First-principles data

According to r²SCAN + spin-orbit coupling, CoGa3Ge2Hf3 (P-62m) has a total spin magnetisation (μ₀M_spin) of 0.11 T. At the r²SCAN + spin-orbit coupling level, Ag2Br2ClCs (Cmcm) shows a valence-band Δ_SO of 0.16 eV, a valence-band spin-splitting energy of 0.00 meV, a k-linear spin-splitting coefficient of the valence band of 0.00 eV Å, a SOC-induced conduction-band spin splitting of 0.00 meV and a spin-splitting parameter α of the conduction band of 0.00 eV Å. At the r2SCAN level, CdMg3O4 (Pmn2_1) shows a 4d-projected electron count per Cd site in the occupied bands of 10, an occupied Cd 4d band centre relative to the VBM of -6.00 eV, a 2p-projected electron count per O site in the occupied bands of 5.5 and an occupied O 2p band centre relative to the VBM of -1.38 eV. According to r²SCAN + spin-orbit coupling, Fe8Nb3Y (P3m1) has a magnetic anisotropy constant K of -0.48 MJ/m³, an E_MAE of -0.065 meV per magnetic atom and a total spin magnetisation (μ₀M_spin) of 1.11 T.